DFT results

orthorhombic La2Pd3Si5 [Ibam, orthorhombic] by r2SCAN meta-GGA => cell volume 724.0 Å³, number of atoms in the cell 40
monoclinic MoWCoNi2Si4 [C2, monoclinic] by BEEF-vdW => volume of the conventional unit cell (Z = 4) 513.2 Å³, volume per atom 14.25 Å³
Zr3Zn2Sn [P4/mmm] by PET-OMAD-S (machine-learned potential) => unit-cell volume (Z = 1) 113.9 Å³, volume per atom 18.98 Å³
β-V4As3 by r2SCAN meta-GGA => volume of the unit cell 434.8 Å³, number of formula units Z 4
orthorhombic Ag2SnPbTe4 [Fmm2, orthorhombic] by r2SCAN meta-GGA => conventional cell volume (32 atoms) 1169 Å³
cubic PuRh3 [Pm-3m, cubic] by DFT-LDA => unit-cell volume (Z = 1) 59.66 Å³
trigonal Li3LaAs2 [P-3m1, trigonal] by HSE06+D3 => volume of the unit cell 106.4 Å³, number of formula units Z 1
rutile hafnia [P42/mnm, tetragonal] by DFT (PBEsol) => unit cell volume (Z = 2) 75.28 Å³, volume per atom 12.55 Å³